Calculated properties

- Li2AuBi [F-43m]: MACE-MPA-0 (machine-learned potential) unit cell volume (16 atoms) 314.0 Å³
- Fe2 Y1 [Fd-3m]: SevenNet-0 (machine-learned potential) unit cell volume 389.1 Å³, number of atoms in the cell 24, volume per atom 16.21 Å³
- As1 Ba3 Br3 [P2/m]: r²SCAN+rVV10 unit cell volume 263.8 Å³, number of formula units Z 1
- Ag3 Nb2 Pd5 Pt2 [Cm]: HSEsol unit cell volume (Z = 2) 367.7 Å³